Calculated properties

crystal & space group & case & method & remark & surface energy [J/m²] \\
\hline
PdCd3 & I4/mmm & (101) surface & DFT-r2SCAN & perhaps lowered by a distortion & 0.88 \\
zirconium(IV) nitride & R-3m & (0001) facet & DFT-r2SCAN & - & 0.88 \\
Ir2CsB2 & Fddd & (110) facet & r²SCAN+rVV10 & - & 0.69 \\
Pd4ScAs2 & P42/mnm & (001) facet, t_film = 8.0 Å & PET-OMAD-S (machine-learned potential) & - & 1.26 \\